CrSn<sub>2</sub>O<sub>6</sub> (space group P2<sub>1</sub>/c) by r²SCAN+U+rVV10 => volume of the conventional unit cell 199.8 Å³, number of atoms in the cell 18
TbMnB<sub>3</sub> (space group Cmcm) by PBE => unit cell volume 223.4 Å³, number of atoms in the cell 20
Sr<sub>2</sub>Ir<sub>2</sub>AlSi (space group P4mm) by HSE06 => cell volume V (6 atoms) 142.7 Å³
SrCuNiP<sub>2</sub> (space group I-4m2) by r2SCAN => volume of the conventional unit cell (10 atoms) 158.2 Å³
alpha-quartz GeO2 (space group P3121) by rigid-ion Morse (force field) => conventional cell volume (9 atoms) 149.6 Å³, volume per atom 16.62 Å³
Cd<sub>2</sub>ZnS<sub>2</sub>Se (space group I-4m2) by PET-MAD-S 1.6 (machine-learned potential) => unit cell volume 291.8 Å³, number of formula units Z 2
Mn<sub>5</sub>Au<sub>3</sub>Ga (space group C2) by r2SCAN => cell volume (Z = 4) 568.1 Å³
Ga<sub>2</sub>AlP<sub>2</sub>Sb (space group Cm) by MACE-MPA-0+D3(BJ) (machine-learned potential) => conventional cell volume (Z = 2) 272.2 Å³
ZnO by r2SCAN => unit-cell volume (Z = 2) 47.24 Å³
α-WB (space group I41/amd) by r2SCAN => cell volume V (16 atoms) 165.4 Å³
CdZnCl<sub>4</sub> (space group P2/m) by rVV10 => unit-cell volume 140.7 Å³, number of atoms in the cell 6
PbMn2S6 (space group P-31m) by HSE06 (remark: not the ground state) => unit cell volume 186.4 Å³, number of atoms in the cell 9